First-principles data

Within DFT (r2SCAN), Ba₂Sr₂InGa₃Al₄ (space group I4mm) (+4.5% shear strain between [110] and [001]) is found to have a lowest q = 0 optical phonon frequency ν_opt (minus sign if imaginary) of 65.02 cm⁻¹.

Within DD-RSH-CAM, a substitutional lanthanum impurity at the barium site in Ba₃CaSi₂ (barium calcium silicide) (space group Ibam) (site 4a at 0 0 0.25) (remark: further charges may be stable) is found to have an ε(1+/0) − E_v of 0.23 eV and an E_c − ε(1+/0) of 0.00 eV.

Ca₂NH (space group P3̄m1) was studied in hybrid DFT (HSE06), where its formation energy from the elements equals -0.7 eV atom⁻¹.

C₈H₁₄ClN₃O₄ (space group P1̄) was studied in r²SCAN+rVV10 shifted to the HSE06 gap, where its refractive index in the long-wavelength limit equals 1.64, its high-frequency dielectric constant equals 2.70, its refractive index n (λ = 589 nm) equals 1.67, its birefringence in the long-wavelength limit equals 0.194, its 589 nm birefringence equals 0.213 and its Abbe number equals 41.

Within OFR2, Ba substituting for Cs in Cs2KNiF6 (space group Fm-3m) (1 in 8) (remark: doubtful: it includes the strain energy of another functional's geometry) is found to have an energy of substitution of -3.7 eV.

Electrons in BiZrO4 (space group P-1) was studied in HSE06 + SOC, where its thermoelectric power at 900 K and a carrier density of 1e+18 cm⁻³ equals -646 μV K⁻¹, its thermoelectric power at 900 K and a carrier density of 1e+19 cm⁻³ equals -448 μV K⁻¹, its thermoelectric power at 900 K and a carrier density of 1e+20 cm⁻³ equals -253 μV K⁻¹ and its thermoelectric power at 900 K and a carrier density of 1e+21 cm⁻³ equals -81 μV K⁻¹.

Ba₂Se₃S (space group P1) was studied in r²SCAN and r²SCAN+rVV10, where its static dielectric constant equals 10.

Within DFT (r2SCAN), MgAs4 (space group P41212) is found to have an average phonon frequency of the Mg atoms of 203 cm⁻¹ and an average phonon frequency of the As atoms of 169 cm⁻¹.

Within PBEsol + SOC, Ta₂Si (tantalum silicide) (space group I4/mcm) is found to have an intraband plasma frequency Ω_p of 2.8 eV, an RMS Fermi speed of 0.37 ×10⁶ m/s, a N(E_F) for both spins of 0.34 per eV per atom, an electron–phonon mass-enhancement parameter λ of 0.26, an electron-phonon coupling parameter for transport of 0.27 and a median phonon energy weighted by α_tr²F(ω)/ω of 15 meV.

Within r²SCAN+rVV10, Tl₄Y₃PuTe₈ (thallium yttrium plutonium telluride) (space group R3̄m) is found to have a net magnetization of 0.0 μB per atom.

Within DFT (r2SCAN), Zn2MnPd2O8 (space group C2/m) is found to have an electron density-of-states effective mass of 2.3 mₑ, a conduction band effective density of states N_c at room temperature of 8.7e+19 per cm³, an energy distance to the next-lowest conduction band with the same spin orientation of 0.10 eV, a hole effective mass m_p* of 4.0 mₑ, a valence-band density-of-states effective mass of 4.9 mₑ and a 300 K effective density of valence-band states N_V of 2.8e+20 per cm³.

HfTa3C2 (space group P3m1) was studied in DFT (r2SCAN) (remark: the magnetic order is undecided), where its maximum magnetic moment on an individual atom equals 0.04 Bohr magnetons, its saturation magnetic polarisation J_s equals 0.04 T and its unsigned degree of spin polarisation at E_F equals 13 %.

Within DFT (r2SCAN), Sc₂TaNbC₄ (scandium tantalum niobium carbide) (space group P2/m) is found to have a volume per atom of 12 Å³/atom.

Cu on Ag's site in AgCuAl2Te4 (space group I-42m) (in the growth that favours it most) was studied in r²SCAN+rVV10 with HSE06 band edges, where its formation energy with the Fermi level at midgap equals -0.07 eV.

C₃₂H₂₂As₂N₄O₂ (space group P1̄) was studied in r²SCAN+rVV10, where its arsenic electric field gradient (V_zz) equals 7.12 ×10²¹ V/m², its As quadrupolar asymmetry parameter η_Q equals 0.98, its abs(C_Q) for As equals 53.5 MHz, its highest nuclear quadrupole resonance frequency of arsenic equals 30.7 MHz, its oxygen electric field gradient (V_zz) equals 12.6 ×10²¹ V/m² and its O quadrupolar asymmetry parameter η_Q equals 0.38.

α-GeSe was studied in r²SCAN+D4, where its E_exf equals 26.8 meV/Å² and its exfoliation energy E_exf (dispersion term omitted) equals 13.4 meV/Å².

Y5SbS4 (space group Immm) was studied in DFT (r2SCAN), where its lightness in the CIE L*a*b* color space equals 62, its CIE a* equals 25, its CIELAB yellow-blue coordinate b* equals 25 and its CIELAB chroma C* equals 36.

Within hybrid DFT (HSE06), MgCdZnHgTe4 (space group Pmm2) is found to have a theoretical band gap of 1.5 eV.

Within DFT (r2SCAN), Pd₆ZnAs (palladium zinc arsenide) (space group P4/mmm) is found to have an average Bader volume per Pd atom of 15.3 Å^3, an average Bader volume per Zn atom of 11.3 Å^3 and an average Bader volume per As atom of 15.0 Å^3.

Ag₂ScAlSe₄ (silver scandium aluminum selenide) (space group Pmn2₁) was studied in r²SCAN+rVV10, where its formation energy from the elements equals -0.9 eV atom⁻¹.

La₄Hf intermetallic (space group R3̄m) (at 2 GPa) was studied in hybrid DFT (HSE06), where its volume per atom equals 32 Å³/atom.

Within DFT (r2SCAN), FrPa2F11 (space group Ibam) is found to have a francium electric field gradient (V_zz) of -14.2 ×10²¹ V/m², a Fr quadrupolar asymmetry parameter η_Q of 0.32, a protactinium electric field gradient (V_zz) of 29.8 ×10²¹ V/m² and a Pa quadrupolar asymmetry parameter η_Q of 0.43.

Within DFT (r2SCAN), the (100) surface of Y3Pt (space group Pnma) (ending in Y over Pt) is found to have an out-of-plane displacement of outer yttrium atoms (positive away from the slab centre) of -0.23 Å.

Neutral interstitial indium in LaAu₃In₄ intermetallic (space group P4/mmm) (32-atom cell, from the pure elements) was studied in DFT-PBEsol, where its E_form equals 1.2 eV.

Within DFT (r2SCAN), YAgW₂O₈ (yttrium silver tungsten oxide) (space group P2/c) (at 300 K) is found to have a median heat-carrier MFP of 1.4 nm, a median v_g (heat carriers) of 1.9 km/s and a median lifetime of heat-carrying phonons of 0.76 ps.

Within r²SCAN with HSE06 band edges, P vacancy in BeSnP2 (space group I-42d) is found to have an ε(1+/0) − E_v of 0.67 eV, an E_c − ε(1+/0) of 0.97 eV, an ε(0/1-) − E_v of 1.17 eV and an E_c − ε(0/1-) of 0.47 eV.

Within DFT (r2SCAN), Sc2MnAgC (space group P4/mmm) is found to have a density of electronic states g(E) within roughly 0.4 eV on either side of the Fermi level of 0.474 states/eV per atom and a highest spin magnetic moment among all atomic sites of 3.079 Bohr magnetons.

Within r²SCAN+U, ZnMoF6 (space group P-31c) is found to have a Curie–Weiss θ of -2.2 K.

Zn2SiO4 (space group I-42m) (at 300 K) was studied in DFT (r2SCAN), where its median heat-carrier MFP equals 120 nm, its median v_g (heat carriers) equals 3.2 km/s and its median lifetime of heat-carrying phonons equals 34 ps.

Within DFT-PBEsol, ZnGeO₃ (space group Amm2) (+0.8% uniaxial strain along [010]) is found to have a strain energy of 0.559 meV atom⁻¹ and a stress along the uniaxial loading direction (positive for tension) of 1.577 GPa.

a-In₀.₀₅Ge₀.₂₁Se₀.₇₄ was studied in r²SCAN+rVV10 (remark: a learned potential made the glass), where its density ρ equals 4.308 g/cm^3, its elastic modulus equals 15.776 GPa, its mean coordination number (MCN) equals 2.560, its mean bond length equals 2.414 Å and its formation energy per atom (E_form) equals -0.179 eV atom⁻¹.

Within hybrid DFT (HSE06), CuMg₂(PO₄)₂ (space group P1̄) is found to have a theoretical minimum direct energy gap of 4.39 eV.